compound & symmetry & theory & wavelength (dip in reflectance) [nm] & reflectance (dip in reflectance) [%] \\
\hline
CoTiZr & P4/nmm & r²SCAN & 510 & 49 \\